crystal; space group; system; functional; remark; result; lab value
BiZrSi2O8; I-4m2; -; r²SCAN; "has imaginary modes; may be too low, without LO-TO splitting"; highest phonon frequency 1012 cm-1; -
zincblende boron arsenide; -; -; r²SCAN; -; "density 5.20 g/cm³; energy above competing phases 19 meV/atom; cohesive energy 4.63 eV/atom"; density 5.22 g/cm³
Cu3FeTi8; No. 123; -; r²SCAN; -; "shear modulus 64 GPa; Young's modulus 166 GPa"; -
MgP2; Pna21; -; r²SCAN; -; "mean Bader basin volume (Mg) 7.3 Å³; mean Bader basin volume (P) 31.0 Å³"; -
WSi2(110)/1L-GeSe contact; -; -; r2SCAN+rVV10 with HSE06 band edges; this method failed a lab check: a barrier's change between two contacts, against spectra; "electron barrier 0.725 eV; hole barrier 1.145 eV"; -
Sb2SSe2; -; free-standing 2D crystal, double layer, interlayer rotation 180°, Se–Se eclipsed across the interface; r2SCAN+D3(BJ); -; ionization energy 5.42 eV; -
BiZn2O6P; No. 62; -; r²SCAN; -; "elastic constant (C11) 137 GPa; elastic constant (C12) 57.2 GPa; elastic constant (C13) 78.9 GPa; elastic constant (C22) 277 GPa; elastic constant (C23) 81.5 GPa; elastic constant (C33) 205 GPa"; -
Y3ScO6; R-3; Zr on Sc's site, site 3b at 0 0 0.5; r2SCAN with HSE06 band edges; -; "unpaired electrons (charge +1) 0.00; unpaired electrons (charge 0) 1; unpaired electrons (charge -1) 0.00; unpaired electrons (charge -2) 1; unpaired electrons (charge -3) 0.00"; -
LaNbVSi2C; P4/mmm; 2 + 2 superlattice; OFR2; doubtful: it includes the strain energy of another functional's geometry; energy of formation -0.65 eV/atom; -
CsCl-type cobalt monosilicide; -; -; GGA-PBEsol; -; "density of states within about 0.2 eV of the Fermi level 0.903 states/eV per atom; mean Fermi velocity 2.575 10⁵ m/s; spin polarisation near the Fermi level -53.08 %; largest spin moment on one atom 0.476 μB"; -
Li2C2 (lithium carbide); No. 71; -; r²SCAN; -; energy of formation -0.08 eV/atom; formation enthalpy -59.5 kJ/mol (orthorhombic, 298.15 K)
NpBa3O6; No. 12; -; r²SCAN; -; "nearest neighbours (Np–O) 2.07 Å; nearest neighbours (Ba–O) 2.60 Å"; -
Zn2ScCa; No. 123; -; r²SCAN; -; "permittivity at 633 nm (ε1) -1.6; permittivity at 633 nm (ε2) 12"; -
Ta3Cr8Ga; P3m1; -; r²SCAN; -; "nearest neighbours (Cr–Cr) 2.36 Å; nearest neighbours (Ta–Cr) 2.80 Å; nearest neighbours (Cr–Ga) 2.82 Å"; -
RhSi4O8N2Br; No. 11; -; r2SCAN+rVV10; -; bulk modulus 30 GPa; -
stillwellite-type calcium borophosphate; -; -; mTASK; -; calculated smallest direct gap 8.588 eV; -
Cs3InO3; P21/c; at 300 K; r2SCAN+rVV10; -; "cubic forces at classical thermal displacements percent of harmonic 24; four phonon percent of heat carrying phonons scattering 13; tunnelling percent of conductivity 36"; -
Al3LaSrO7; No. 35; 300 K; r²SCAN; -; "median free path (heat carriers) 29 nm; median speed (heat carriers) 3.2 km/s; median lifetime (heat carriers) 10 ps"; -
Na3PmDy2Te6; C2/m; -; r2SCAN+rVV10; 4f levels left out; "energy above hull 1 meV/atom; density 5.74 g/cm³; formation energy with spin-orbit coupling -1.557 eV/atom"; -
NpCa2Cs2O6; No. 12; -; r2SCAN+U; -; "electrons per atom (filled shells, O 2p) 4.9; band centre from the valence band top (filled shells, O 2p) -1.57 eV"; -
Sc2C (discandium carbide); No. 164; -; HISS; -; density of states within about 0.4 eV of the Fermi level 0.498 states/eV per atom; -
double perovskite RuErSr2O6; -; -; HSE06; 4f levels left out; calculated least direct gap 2.52 eV; -
NaCd4P3; R-3m; -; r²SCAN; -; static permittivity 37.7; -
BeCd3S4; No. 121; (0 0 1)-oriented surface, a half-occupied layer of Cd termination above 2 S, from the bulk band edges; HSE06; -; surface electron affinity 3.34 eV; -